PaIr$_{3}$(110) [Pm$\bar{3}$m] on an AlInP$_{2}$(100) [P$\bar{4}$m2] [zincblende (110)] substrate
functional: r²SCAN+rVV10
minimum atom–atom distance between film and substrate: 2.18 Å
interfacial dipole shift: -0.21 eV

Pnma TiSi(210) on P-421m AgYTe2(001)
functional: r²SCAN+rVV10
minimum atom–atom distance between film and substrate: 2.82 Å
interfacial dipole shift: 0.327 eV

Hf(0001) [P6$_{3}$/mmc] on a Cu$_{2}$CdGeSe$_{4}$(001) [I$\bar{4}$2m] substrate
functional: r²SCAN+rVV10
minimum atom–atom distance between film and substrate: 2.56 Å
interfacial dipole shift: 0.0308 eV

Ti$_{5}$Al$_{2}$C$_{3}$(0001) [R$\bar{3}$m] on a BiAlO$_{3}$(11$\bar{2}$0) [R3c] substrate
functional: r²SCAN+rVV10
minimum atom–atom distance between film and substrate: 1.99 Å
interfacial dipole shift: 0.764 eV

ZrTe(10$\bar{1}$1) [P$\bar{6}$m2] on a MgF$_{2}$(101) [P4$_{2}$/mnm] substrate, lattice match 2
functional: r²SCAN+rVV10
minimum atom–atom distance between film and substrate: 2.18 Å
interfacial dipole shift: 0.189 eV

MoP(10$\bar{1}$0) [P$\bar{6}$m2] on a 4H SiC(10$\bar{1}$0) substrate
functional: r²SCAN+rVV10
minimum atom–atom distance between film and substrate: 1.87 Å
interfacial dipole shift: 0.632 eV

PtCoO$_{2}$(0001) [R$\bar{3}$m] on a Li$_{2}$Te(111) [Fm$\bar{3}$m] substrate
functional: r²SCAN+rVV10
minimum atom–atom distance between film and substrate: 2.38 Å
interfacial dipole shift: 2.80 eV

Fm-3m ScSb(100) on C2/c Y2GeO5(10-1)
functional: r²SCAN+rVV10
minimum atom–atom distance between film and substrate: 2.00 Å
interfacial dipole shift: 0.57 eV